Sc4Ir3Al (P4/mmm) by DFT (r2SCAN) -> density of states at the Fermi level with spin-orbit coupling 0.31 per eV per atom, atomisation energy per atom including spin-orbit effects 5.79 eV atom⁻¹
cadmium telluride, Na_Cd center by hybrid DFT (HSE06) (remark: shallow levels aren't counted) -> charge state stable across the entire band gap -1 e
Cu5Au3 (Cmmm, orthorhombic), (001) plane strained biaxially by +2.4% by EAM (force field) -> energy difference ΔE with respect to the unstrained lattice 6.263 meV atom⁻¹, mean biaxial stress (tension positive) 2.882 GPa
Sr3In2Sn2 (Immm) by DFT (r2SCAN) -> g(E_F) 0.27 per eV per atom